At the r2SCAN+rVV10 level, Bi₄Pd₃CaSr₂ in #115 shows an abs(C_Q) for Ca of 0.215 MHz and a max. NQR freq. (Ca) of 0.046 MHz.